Task: estimate the GGA-PBEsol result for the (100) surface of HfAsP (space group P4/nmm) (7.2 Å film).
Answer: surface energy γ 1.63 J m-2

Q: What does MACE-MPA-0 (machine-learned potential) give for orthorhombic titanium tantalum niobium carbide (TiTa₂NbC₄) (space group Pmm2)?
A: The lowest zone-center optical phonon frequency (negative if imaginary) is 112.0 cm-1.

Q: What does r²SCAN+rVV10 give for tetragonal calcium lead selenide (CaPb₄Se₅) (space group I4/mmm)?
A: The energy above the convex hull is 9 meV atom⁻¹, the cohesive energy of the solid is 3.81 eV/atom, the density is 7.38 g/cm^3 and the formation energy with SOC is -0.907 eV/atom.

Q: What does r²SCAN give for rhombohedral lithium manganese neptunium selenide (Li₄MnNp₃Se₈) (space group R3̄m)?
A: The ⟨V_Bader⟩(Li) is 4.1 Å³, the ⟨V_Bader⟩(Mn) is 13.4 Å³, the ⟨V_Bader⟩(Np) is 20.9 Å³ and the ⟨V_Bader⟩(Se) is 34.9 Å³.

Q: What does r²SCAN give for Ti4CSb2N (space group P-3m1)?
A: The 5p-projected electron count per Sb site in the occupied bands is 3.5, the band center ε_5p − E_F of occupied Sb states is -3.81 eV, the 2p-projected electron count per N site in the occupied bands is 4.2 and the band center ε_2p − E_F of occupied N states is -5.37 eV.

Task: estimate the r²SCAN result for hexagonal divanadium phosphide (V₂P) (space group P6̄2m).
Answer: nearest-neighbour bond length d(V–P) 2.29 angstrom

Task: estimate the HSE06 result for the fluorine–lanthanum complex (FO–LaAl) in α-alumina (space group R3̄c).
Answer: spin magnetic moment in the +2 charge state 1 μB, spin magnetic moment in the +1 charge state 0 μB and spin magnetic moment in the -1 charge state 0 μB

Q: What does r²SCAN give for tetragonal Mn₂CaSr₄O₆S₂ (space group P4̄m2)?
A: The Pugh's ratio B/G is 2.56, the longitudinal elastic wave velocity (v_l) is 5.56 km s⁻¹, the transverse wave speed c_T is 2.81 km s⁻¹, the mean sound velocity v_m is 3.16 km s⁻¹, the Debye temp. is 367 K and the minimum lattice thermal conductivity κ_min is 0.95 W m⁻¹ K⁻¹.

Task: estimate the r²SCAN+rVV10 result for triclinic C₉H₁₀ClNO₂ (space group P1̄).
Answer: energy above the convex hull 170 meV atom⁻¹, cohesive energy of the solid 4.87 eV/atom and density 1.52 g/cm^3

Task: estimate the r²SCAN result for hexagonal intermetallic YCd₂ (space group P6/mmm).
Answer: magnetisation μ_0M 0.035 T and DOS spin polarization at E_F 25 %

Task: estimate the r²SCAN+U result for SrMnIrO6 (space group P312).
Answer: ⟨V_Bader⟩(Sr) 17.5 Å³, ⟨V_Bader⟩(Mn) 6.6 Å³, ⟨V_Bader⟩(Ir) 10.8 Å³ and ⟨V_Bader⟩(O) 14.2 Å³

Q: What does r²SCAN give for hexagonal intermetallic Mg₁₃Ag₃ (space group P6̄m2)?
A: The Drude plasma energy ħΩ_p is 6.07 eV, the root-mean-square Fermi velocity is 9.91 ×10⁵ m/s, the ρ_0λ product is 13.9 ×10⁻¹⁶ Ω m², the minimum plasma energy ħω_p is 6.02 eV, the plasma frequency along the direction where it is highest is 6.09 eV and the ρ × λ (best axis) is 13.8 ×10⁻¹⁶ Ω m².

Q: What does r²SCAN+rVV10 give for orthorhombic scandium telluride (ScTe₂) (space group Immm)?
A: The electric field gradient (EFG) V_zz at scandium nuclei is 1.45 ×10²¹ V/m², the η_Q(Sc) is 0.57, the magnitude of e²qQ/h at the Sc site is 7.70 MHz and the highest-frequency Sc NQR line is 1.59 MHz.

Q: What does HSE06 give for orthorhombic cadmium zinc selenide (CdZn₃Se₄) (space group Amm2)?
A: The high-frequency dielectric constant is 6.07, the refraction index is 2.46, the birefringence is 0.008, the normal-incidence reflectance below the band gap is 0.179 and the electronic polarizability is 28.6 Å³ per formula unit.

Task: estimate the HSE06+BSE result for cubic strontium zirconium oxide (Sr₆ZrO₈) (space group Fm3̄m).
Answer: binding energy E_bind of the lowest momentum-direct exciton 0.626 eV and n(589 nm) with excitonic effects 1.973

Q: What does WC give for monoclinic Ga₂MgTe₂Se₂ (space group C2)?
A: The CBM effective mass is 0.15 m_e.

Q: What does HSE06 give for Ba3S4Br2 (space group C2/c)?
A: The calculated energy band gap is 3.29 eV.

Task: estimate the r²SCAN result for orthorhombic intermetallic Sc₅Ru₆Sn (space group Cmmm).
Answer: ε″ (interband, 0.5 eV) 90, ε″ (interband, 0.75 eV) 38, ε″ (interband, 1 eV) 16, ε″ (interband, 1.25 eV) 9.1, ε″ (interband, 1.5 eV) 7.7 and ε″ (interband, 2 eV) 10

Q: What does r²SCAN give for CaCuO2 (space group Cmmm) (at 600 K)?
A: The κ_L is 3.5 W m⁻¹ K⁻¹, the phonon thermal conductivity of the isotopically pure crystal is 3.5 W m⁻¹ K⁻¹, the κ_L at 100 nm grain size is 3.2 W m⁻¹ K⁻¹, the lattice thermal diffusivity (D_lat) is 1.0 mm²/s, the ρc_v is 3.36 MJ/(m³ K) and the anharmonic phonon line width in % of frequency (heat-capacity-weighted average) is 7.5.

Task: estimate the r²SCAN result for orthorhombic intermetallic Sr₂AuAl₃ (space group Fmmm).
Answer: ⟨V_Bader⟩(Sr) 20.3 Å³, ⟨V_Bader⟩(Au) 39.9 Å³ and ⟨V_Bader⟩(Al) 26.6 Å³

Task: estimate the PBEsol + SOC result for tetragonal ordered Ta₂W₀.₅Mo₀.₅ (space group P4/mmm).
Answer: maximum phonon energy 30 meV

Task: estimate the r²SCAN+rVV10 result for rhombohedral lanthanum bismuth selenide (La₂BiSe) (space group R3̄m).
Answer: lanthanum 5d density of states at the Fermi energy per eV per lanthanum atom 0.68, lanthanum 4f density of states at the Fermi energy per eV per lanthanum atom 0.14, bismuth 6s density of states at the Fermi energy per eV per bismuth atom 0.002, bismuth 6p density of states at the Fermi energy per eV per bismuth atom 0.12 and selenium 4p density of states at the Fermi energy per eV per selenium atom 0.051

Task: estimate the r²SCAN with HSE06 band edges result for carbon substituting for oxygen (CO) in rhombohedral tristrontium tungstate (Sr₃WO₆) (space group R3̄) (frac. coords [0.03, 0.18, 0.41], Wyckoff symbol 18f) (remark: further charges may be stable).
Answer: zero-phonon line (ZPL) for hole capture at q = +1 2.54 eV, structural relaxation energy after a defect of charge +1 captures a hole 1.12 eV, emission maximum assuming radiative hole capture by a center of charge +1 1.42 eV and emission linewidth at room temperature for hole capture by the +1 charge state 0.72 eV

Task: estimate the r²SCAN+rVV10 result for single-layer α-In₂Se₃ (tetrahedral In down) contacted by Pt(110) (remark: the sheet didn't stay whole).
Answer: ideal work of separation (unrelaxed) 1.903 J m-2, vertical distance between the monolayer and the surface 2.118 angstrom and WF of the contact 5.313 eV

Task: estimate the r²SCAN result for rhombohedral lithium strontium ruthenium oxide (LiSr₃RuO₆) (space group R3̄c).
Answer: maximum on-site magnetic moment 1.57 μB, magnetisation μ_0M 0.00 T and energy advantage of parallel spin alignment over the best alternative arrangement -28 meV per magnetic atom

Task: estimate the r²SCAN+rVV10 with HSE06 band edges result for I4̄2d AgInSe₂(110)/F4̄3m GaSb(110) (remark: not checked against measurements).
Answer: valence band offset of AgInSe₂ with respect to GaSb -1.03 eV and conduction band offset of AgInSe₂ with respect to GaSb -0.76 eV

Task: estimate the r²SCAN result for orthorhombic intermetallic Sc₂Rh₃Ir₃ (space group Pmmm).
Answer: avg. Bader charge (Sc) 1.63 e, avg. Bader charge (Rh) -0.41 e and avg. Bader charge (Ir) -0.68 e

Task: estimate the r²SCAN result for La2NiPdO6 (space group R-3).
Answer: mean Ni spin moment together with the spin it induces in its surroundings 1.92 μB

Q: What does r²SCAN give for tetragonal intermetallic Zr₂TiPt (space group P4/mmm)?
A: The ρλ product along the least favorable axis is 17.9 ×10⁻¹⁶ Ω m².

Q: What does r²SCAN+rVV10 give for rhombohedral silver neptunium bromide (Ag₃NpBr₈) (space group R3̄m)?
A: The net spin moment is 0.17 μB per atom.

Task: estimate the r²SCAN result for tetragonal yttrium zirconium phosphide (Y₄ZrP₅) (space group I4/mmm).
Answer: g(E_F) 0.18 per eV per atom

Task: estimate the r²SCAN result for the (101̄1) surface plane of hexagonal intermetallic LaMg₂ (space group P6₃/mmc) (a half-occupied layer of Mg termination above La).
Answer: electron work function 3.18 eV